Sr$_{9}$P$_{5}$N$_{12}$ (space group P-1) by DFT-HSE06 => total magnetization 0.00 μB per formula unit
HfTi$_{2}$VN$_{4}$ (space group P2/m) by DFT (LDA) => total magnetization 0.00 μB per formula unit